- Hf3Si2/Si (100) contact, with segregated Zn: r2SCAN with HSE06 band edges (remark: this method failed its lab check) n-type Schottky barrier height 0.41 eV, p-type Schottky barrier height 0.71 eV
- NiSi on InGaP2(001): r2SCAN with HSE06 band edges (remark: this method failed a lab check: a barrier's change between two contacts on one III–V crystal; this method failed a lab check: a barrier's change between two nitrides or other such compounds on Si or Ge) n-type Schottky barrier height 0.73 eV, p-type Schottky barrier height 1.00 eV